Sr<sub>2</sub>Ge<sub>3</sub>O<sub>8</sub> (space group C2/m, no. 12), Al incorporated on the Ge sublattice, 4h site at (0, 0.26, 0.5); DFT-HSE06; (-1/+1) defect level above the top of the valence band: 1.28 eV; (-1/+1) defect level below the bottom of the conduction band: 3.39 eV